RhTe3 (space group P21/c)
functional: r²SCAN+rVV10
unit cell volume: 1225 Å³
number of atoms in the cell: 48
volume per atom: 25.53 Å³

tetragonal W4Rh (space group I4/m, tetragonal)
functional: PET-OMAD-S (machine-learned potential)
unit cell volume: 153.6 Å³
number of formula units Z: 2
volume per atom: 15.36 Å³

monoclinic ordered Mg0.5Hg0.5Se (space group Cc, monoclinic)
functional: DFT (PBEsol)
unit cell volume: 880.4 Å³
number of atoms in the cell: 32

tetragonal Fe11Co3Ir2 (space group P4/mmm, tetragonal)
functional: r2SCAN meta-GGA
unit cell volume: 193.6 Å³
number of atoms in the cell: 16
volume per atom: 12.10 Å³

In4Co4BiSb3 (space group P-43m)
functional: DFT (PBEsol)
unit cell volume: 233.5 Å³
number of formula units Z: 1
volume per atom: 19.46 Å³

orthorhombic BiIr2NbS8 (space group Pmn2_1, orthorhombic)
functional: PET-MAD-S 1.6+D3(BJ) (machine-learned potential)
unit cell volume (24 atoms): 491.8 Å³

tetragonal Mg30FeAlO32 (space group P4/mmm, tetragonal)
functional: r²SCAN+U
unit cell volume (64 atoms): 594.6 Å³

orthorhombic Ga5AlSb6 (space group Pmm2, orthorhombic)
functional: SevenNet-l3i5 (machine-learned potential)
unit cell volume (Z = 1): 354.8 Å³
volume per atom: 29.57 Å³

tetragonal Ba4PbTe5 (space group I4/mmm, tetragonal)
functional: r2SCAN meta-GGA
unit cell volume: 845.7 Å³
number of formula units Z: 2

tetragonal Sb2B3N5 (space group I-4m2, tetragonal)
functional: r2SCAN meta-GGA
unit cell volume (20 atoms): 186.5 Å³

orthorhombic Ag2GeTeS2 (space group Imm2, orthorhombic)
functional: r²SCAN+rVV10
unit cell volume (Z = 2): 297.8 Å³
volume per atom: 24.82 Å³

hexagonal NbRe2N2 (space group P6_3/mmc, hexagonal)
functional: r2SCAN meta-GGA
unit cell volume: 111.8 Å³
number of atoms in the cell: 10

ZnCN2 (space group R-3m)
functional: PET-OMAD-S (machine-learned potential)
unit cell volume (hexagonal axes, 12 atoms): 126.2 Å³

GaAl2N3 (space group P3m1)
functional: LAK
unit cell volume: 65.46 Å³
number of atoms in the cell: 6

orthorhombic La5Ni6Al11 (space group Cmmm, orthorhombic)
functional: r2SCAN meta-GGA
unit cell volume: 820.2 Å³
number of atoms in the cell: 44

tetragonal Zr3Te (space group I-4, tetragonal)
functional: r2SCAN meta-GGA
unit cell volume (32 atoms): 735.7 Å³

o-Ni4B3
functional: r²SCAN+D3
unit cell volume: 226.8 Å³
number of atoms in the cell: 28

rhombohedral Tl2HoInI6 (space group R3, rhombohedral)
functional: r²SCAN+rVV10
unit cell volume (hexagonal axes, 30 atoms): 1322 Å³

ZnCd3Sb8 (space group P1)
functional: PET-OMat-S (machine-learned potential)
unit cell volume: 434.1 Å³
number of atoms in the cell: 12
volume per atom: 36.17 Å³

rock-salt caesium fluoride (space group Fm-3m, cubic)
functional: PET-MAD-S 1.6 (machine-learned potential)
unit cell volume: 217.9 Å³
number of formula units Z: 4

tetragonal Ba4ZnTiTa2O12 (space group P4/mmm, tetragonal)
functional: r2SCAN meta-GGA
unit cell volume: 268.8 Å³
number of formula units Z: 1
volume per atom: 13.44 Å³

monoclinic KBaB5O9 (space group P2_1/c, monoclinic)
functional: vdW-DF2
unit cell volume (64 atoms): 828.8 Å³
volume per atom: 12.95 Å³

HoNiAl4 (space group Cmcm)
functional: r2SCAN meta-GGA
unit cell volume: 404.4 Å³
number of formula units Z: 4

tetragonal Ta2Hf5 (space group I4/mmm, tetragonal)
functional: PET-OMAD-S (machine-learned potential)
unit cell volume (14 atoms): 286.7 Å³